Calculated properties

- C49 zirconium disilicide: DFT (r2SCAN) bulk modulus 131 GPa